DFT results

| formula | symmetry | theory | result |
|---|---|---|---|
| rhombohedral GaAuNiLa | R3m | HSE | unit cell volume (hexagonal axes) 246.3 Å³; number of atoms in the cell 12 |
| Sn2GeSeTe2 | P3m1 | PET-OMat-S (machine-learned potential) | unit cell volume (Z = 1) 180.2 Å³ |
| 9R Cu | - | r²SCAN | unit cell volume (hexagonal axes, 9 atoms) 103.0 Å³ |
| trigonal LaBaNaBr6 | P3 | r²SCAN | unit cell volume (9 atoms) 277.7 Å³ |
| NpSbSe4 | C2/m | r2SCAN+rVV10 | unit cell volume (Z = 2) 346.1 Å³ |
| Ag2SI4 | I4/m | r2SCAN+D3(BJ)-ATM | unit cell volume 466.9 Å³; number of atoms in the cell 14 |
| orthorhombic WRuO4 | Cmmm | r2SCAN+U | unit cell volume (12 atoms) 132.5 Å³ |
| trigonal Zr2SSe2Te | P3m1 | rVV10 | unit cell volume 159.3 Å³; number of formula units Z 1 |
| monoclinic LiAuCa | Cm | r2SCAN+SOC | unit cell volume (Z = 4) 259.6 Å³; volume per atom 21.64 Å³ |
| monoclinic AlAsO3 | C2/c | r2SCAN+rVV10 | unit cell volume (Z = 8) 432.8 Å³ |
| trigonal V2Fe2Cs2O9 | P-3m1 | r2SCAN+U | unit cell volume (Z = 1) 260.1 Å³ |
| orthorhombic Ru3Mn3NbTa2Ti3 | Cmm2 | vdW-DF3-opt1 | unit cell volume 338.7 Å³; number of formula units Z 2 |
| rhombohedral MgBaF2 | R-3m | SOGGA | unit cell volume (hexagonal axes, Z = 3) 274.4 Å³ |
| Mn5Si4O14 | P-1 | r2SCAN+U | unit cell volume (Z = 2) 583.3 Å³ |
| Li3Cr2O5 | C2 | r²SCAN | unit cell volume 336.8 Å³; number of formula units Z 4; volume per atom 8.420 Å³ |
| monoclinic TaYPbO6 | C2/c | r²SCAN | unit cell volume 468.4 Å³; number of atoms in the cell 36 |
| ZrTiS4 | Pmmn | GGA-PBE | unit cell volume (12 atoms) 303.6 Å³ |
| hexagonal Al2FeZr6 | P-62m | MACE-MPA-0 (machine-learned potential) | unit cell volume (9 atoms) 180.2 Å³ |
| rhombohedral Hg5Cd2Te7 | R3m | GGA-PBEsol | unit cell volume (hexagonal axes) 1445 Å³; number of atoms in the cell 42 |
| rhombohedral BiCu3Mg2 | R-3m | HSE | unit cell volume (hexagonal axes, Z = 3) 336.0 Å³; volume per atom 18.67 Å³ |
| hexagonal ReYC2 | P6_3/mmc | r²SCAN | unit cell volume (Z = 2) 96.40 Å³ |
| hexagonal Pt3ZrSi2 | P6/mmm | PET-OMat-S (machine-learned potential) | unit cell volume (6 atoms) 98.30 Å³ |
| cubic BiTiSr2O6 | Fm-3m | GGA-PBEsol | unit cell volume (Z = 4) 554.2 Å³; volume per atom 13.86 Å³ |
| tetragonal NiCo2Fe | P4/mmm | EAM (force field) | unit cell volume (Z = 1) 44.81 Å³; volume per atom 11.20 Å³ |
| hexagonal ZnBe4Hf | P-6m2 | GGA-PBE | unit cell volume (Z = 1) 67.80 Å³; volume per atom 11.30 Å³ |
| trigonal Fe3LuBaO7 | P312 | r²SCAN | unit cell volume 170.8 Å³; number of atoms in the cell 12; volume per atom 14.23 Å³ |
| tetragonal Co3FeMn4V4Ti4 | I4mm | GGA-PBEsol | unit cell volume (32 atoms) 383.3 Å³ |
| orthorhombic CdNa | Pmmn | WC | unit cell volume (4 atoms) 95.41 Å³ |
| hexagonal AlN | P-6m2 | r2SCAN+rVV10 | unit cell volume (Z = 2) 47.40 Å³ |
| delafossite CuLaO2 | R-3m | optB88-vdW | unit cell volume (hexagonal axes, Z = 3) 218.8 Å³ |
| Tl4LaF7 | C2/m | r2SCAN+rVV10 | unit cell volume (24 atoms) 487.7 Å³ |
| tetragonal Ni5B3 | I4/mcm | r²SCAN | unit cell volume 269.8 Å³; number of formula units Z 4; volume per atom 8.430 Å³ |